Calculated properties

Calculations on Ti2AlC on an InAlP2(001) substrate with r2SCAN yield an interfacial energy γ of -0.25 J/m^2. Calculations on ruthenium aluminide on an AlGaAs2(001) substrate with r2SCAN yield an interfacial energy γ of 1.05 J/m^2. With r2SCAN, we obtain for tungsten disilicide on a silicon(111) substrate, with Cl segregation an interfacial energy γ of 1.54 J/m^2. With r2SCAN, we obtain for zinc on a silicon(111) substrate an interfacial energy γ of 0.753 J/m^2. With r2SCAN, we obtain for TaPd3 on a germanium(100) substrate an interfacial energy γ of 0.34 J/m^2. Calculations on MgY on Si(001) with r2SCAN yield an interfacial energy γ of -0.62 J/m^2. With r2SCAN, we obtain for CaMg2 on a zinc oxide (0001) substrate an interfacial energy γ of -5.63 J/m^2. With r2SCAN, we obtain for trinickel boride on an AlGaN2(000-1) substrate an interfacial energy γ of 2.28 J/m^2. Calculations on rhenium trioxide on an aluminum nitride (0001) substrate with r2SCAN yield an interfacial energy γ of -3.70 J/m^2. Calculations on Zr on InAlP2(001) with r2SCAN yield an interfacial energy γ of -1.72 J/m^2. With r2SCAN, we obtain for LaPt5 on a zinc telluride (001) substrate an interfacial energy γ of 0.46 J/m^2. With r2SCAN, we obtain for rhenium on a zinc sulfide (001) substrate an interfacial energy γ of 1.68 J/m^2. With r2SCAN, we obtain for hafnium nitride on an aluminum phosphide (001) substrate an interfacial energy γ of 1.23 J/m^2. With r2SCAN, we obtain for CoGa on a c-BN(001) substrate an interfacial energy γ of 4.41 J/m^2. Calculations on TaNi3 on a F-terminated diamond(111) substrate with r2SCAN yield an interfacial energy γ of -3.02 J/m^2. With r2SCAN, we obtain for divanadium hydride on a 3C-SiC(110) substrate an interfacial energy γ of 0.91 J/m^2.